formula & symmetry & case & theory & remark & result \\
\hline
La2Ni7 & P6_3/mmc & - & r2SCAN & - & nearest neighbours (Ni–Ni) 2.44 Å; nearest neighbours (La–Ni) 2.86 Å \\
BaGa2SeSTe2 & Ama2 & - & r2SCAN & - & volume 32.4 Å³ per atom \\
SrRhGa (0 0 1) & P4/nmm & terminated by Sr over Ga & r2SCAN & - & work function 2.33 eV \\
TaNb2Se4 & C2/m & - & r2SCAN & - & elastic constant (C11) 157 GPa; elastic constant (C12) 52.4 GPa; elastic constant (C13) 59.1 GPa; elastic constant (C22) 180 GPa; elastic constant (C23) 52.0 GPa; elastic constant (C33) 189 GPa \\
Sc3PdC & I4/mcm & - & HISS & - & theoretical band gap 0.00 eV \\
Na3OsN3 & Cmcm & - & r2SCAN + spin-orbit coupling & - & valence spin splitting 0.00 meV; valence spin splitting coefficient α 0.00 eV Å; conduction spin splitting 0.00 meV; conduction spin splitting coefficient α 0.00 eV Å \\
ludwigite-type Ni2GaO2(BO3) & - & - & r2SCAN+U shifted to the HSE06 gap & - & refractive index at 589 nm (along a) 1.96; refractive index at 589 nm (along b) 1.93; refractive index at 589 nm (along c) 1.90 \\
bilayer with MgBr2 on top of Mo0.75W0.25Te2 & - & - & HSE06 with r2SCAN's spin-orbit shift & - & theoretical lower sheet's gap 1.33 eV; theoretical upper sheet's gap 5.90 eV \\
TiTaCo & Fmmm & biaxially strained by +1.5% in the (010) plane & r2SCAN & - & longest distance from Co to its first shell of neighbours 2.598 Å; strain normal to the (010) plane -1.877 % \\
VSi2C3 & Cmc21 & - & r2SCAN & - & density of states within about 0.4 eV of the Fermi level 0.292 states/eV per atom; spin polarisation near the Fermi level 90.05 %; largest spin moment on one atom 1.030 μB \\
SrMgSn & Pnma & - & r2SCAN & - & permittivity at 633 nm (ε1) 17; permittivity at 633 nm (ε2) 26 \\
TiP2O7 & C2/c & - & r2SCAN & - & theoretical band gap 3.29 eV \\
Sr3Ca3SnS8 & R-3m & -3% strain applied along the [11-20] axis & PBEsol & - & lowest optical phonon at the zone centre (negative if imaginary) 67.96 cm⁻¹ \\
NbWIr6 & P-6m2 & superlattice with a 1 + 1 repeat & WC & - & density of states within about 0.4 eV of the Fermi level 0.474 states/eV per atom \\
KPrO2 & R-3m & - & r2SCAN & 4f levels left out & theoretical band gap 4.06 eV \\
CdSbS2Cl & Pnma & Sn on Sb's site & r2SCAN with HSE06 band edges & further charges may be stable & transition level above valence band (+1/-1) 0.89 eV; transition level below conduction band (+1/-1) 1.52 eV \\